{"compound": "tetragonal YTi2Ge2", "space_group": "I4/mmm, tetragonal", "method": "r2SCAN", "largest spin moment within a sphere [μB]": 0.72}